{"formula": "RbKO", "sg": "P4/nmm", "xc": "DFT-PBEsol", "lattice constant a [angstrom]": 4.611, "lattice parameter c [angstrom]": 6.633, "ρ [g/cm³]": 3.310, "⟨d_NN⟩ [angstrom]": 2.551}